| formula | symmetry | theory | E_form [eV per atom] |
|---|---|---|---|
| cubic Ti₃Te | Pm-3n | DFT-PBEsol | -0.41 |
| monoclinic KNaLa₂V₂O₈ | P2₁/m | DFT-r2SCAN | -2.96 |
| orthorhombic PbHg₃STe₃ | Pmm2 | DFT-r2SCAN | -0.22 |
| triclinic ScInHfS₅ | P-1 | r2SCAN+rVV10 | -1.55 |